DFT results

Calculations on Nb2Ru5AlSi2 (space group P4/mbm) with DFT (r2SCAN) yield an E above hull of 83 meV atom⁻¹, a cohesive energy of the solid of 6.31 eV per atom, a N(E_F) of 0.27 per eV per atom, a bare Sommerfeld coefficient of 6.3 mJ/(mol K²) and a density of 9.00 g cm⁻³.
With DFT (r2SCAN), we obtain for GdPt3 (space group Pm-3m) an E above hull of 0.0 meV atom⁻¹, a cohesive energy of the solid of 6.27 eV per atom, a N(E_F) of 0.69 per eV per atom, a bare Sommerfeld coefficient of 6.52 mJ/(mol K²), a density of 17.64 g cm⁻³ and a formation energy with SOC of -0.954 eV per atom.